## monoclinic AgTl₃Rb₂Br₆ [C2/m, no. 12]
r2SCAN+rVV10 results
average net Bader charge per Rb atom: 0.83 e
average net Bader charge per Tl atom: 0.66 e
average net Bader charge per Ag atom: 0.53 e
average net Bader charge per Br atom: -0.69 e

## Mg2Si2AsP3 [C2]
r2SCAN results
second-order elastic constant C44: 44.5 GPa
second-order elastic constant C55: 30.3 GPa
second-order elastic constant C66: 51.2 GPa
second-order elastic constant C15: -23.4 GPa
second-order elastic constant C25: 5.1 GPa
second-order elastic constant C35: 6.4 GPa

## orthorhombic Cu₃Gd₂TlS₅ [Cmcm, no. 63], gadolinium-155 Mössbauer spectra
r2SCAN results
Gd IS (vs. SmPd₃ source): 0.53 mm/s
Mössbauer quadrupole coupling of gadolinium: -2.66 mm/s
principal EFG component Vzz at the Gd site: -6.05 ×10²¹ V/m²
gadolinium electric field gradient (EFG) asymmetry parameter: 0.46

## rhombohedral Bi₂Cu₃KRb₂ [R3̄m, no. 166]
HSE06 results
strong-absorption onset (α = 10 μm⁻¹): 2.355 eV
reflectivity at 589 nm: 30.74 %
index of refraction at 589 nm: 3.486
optical extinction coefficient at a wavelength of 589 nm: 0.088
index of refraction at 193 nm: 1.081
optical extinction coefficient at a wavelength of 193 nm: 1.378

## trigonal Ag₂SrBaP₂ [P3̄m1, no. 164]
r2SCAN+rVV10 results
phonon free energy Fph(50 K): 25 meV per atom
phonon free energy Fph(100 K): 19 meV per atom
phonon free energy Fph(200 K): -5 meV per atom
phonon free energy Fph(298 K): -40 meV per atom
phonon free energy Fph(600 K): -191 meV per atom
phonon free energy Fph(1000 K): -452 meV per atom

## hexagonal AgSrP [P6₃/mmc, no. 194], P self-interstitial (Pᵢ), at the allowed chemical potentials that minimize its formation energy
r2SCAN with HSE06 band edges results
remark: further charges may be stable
E_form at the VBM (q = 0): 1.50 eV
E_form at the VBM (q = -1): 1.50 eV
E_form at the VBM (q = -2): 2.53 eV
E_form at the VBM (q = -3): 3.45 eV

## beta-Ca2SiO4 [P21/c], F on O's site, site 4e at 0.28 0.51 0.06
r2SCAN with HSE06 band edges results
ZPL (h⁺ capture at q = -1): 4.98 eV
Franck-Condon shift dFC for capture of a hole by a center of charge -1: 1.78 eV
average phonon energy for hole capture in charge state -1: 64 meV
lower limit on the Huang–Rhys factor for hole capture by a center of charge -1: 27.8
classical nonradiative hole-trapping barrier (defect charge -1 before capture): 1.43 eV
peak emission energy Eem for hole capture at charge -1 (if radiative): 3.19 eV

## CaGdAgF6 [P-6]
r2SCAN results
magnetic ordering temperature in the mean-field approximation: 1.7 K
paramagnetic Curie temperature θp: -1.7 K
width of the magnon spectrum: 0.13 meV
maximum magnon velocity v_max: 0.068 km/s
lowest spin-wave speed c_min: 0.01 km/s